Calculated properties

formula, symmetry, functional, result
cesium hydroxide, Cmc2₁, revPBE+D3, unit cell volume (12 atoms) 236.3 Å³
ZrSn2S2Se4, P3m1, optB86b-vdW, cell volume (9 atoms) 224.4 Å³
BiScO₃, R3c, MACE-MPA-0+D3(BJ) (machine-learned potential), "cell volume (hexagonal axes, 30 atoms) 415.5 Å³; volume per atom 13.85 Å³"
Sc₂GaN₃, Imm2, PET-OMat-S (machine-learned potential), unit cell volume 163.9 Å³; number of atoms in the cell 12; volume per atom 13.66 Å³
CaPd2Ge2, I4/mmm, PBEsol, volume of the unit cell 183.9 Å³; number of formula units Z 2
ThMnFe, Imma, r²SCAN, unit-cell volume 220.8 Å³; number of atoms in the cell 12
SnHfTe₃, Pnma, r2SCAN+rVV10, volume of the unit cell 656.2 Å³; number of formula units Z 4
Sc₃SbTe₂, Immm, r2SCAN+rVV10, unit cell volume (12 atoms) 302.3 Å³